Simulation summary

- YSc5Pd6 in Cmmm, no. 65: DFT (r2SCAN) (remark: metallic, and in good metals electrons carry most of the heat) B/G 3.21, compressional wave velocity 4.78 km/s, shear wave velocity 2.24 km/s, mean sound velocity vm 2.53 km/s, Debye temp. 284 K, κ_min 0.74 W/m-K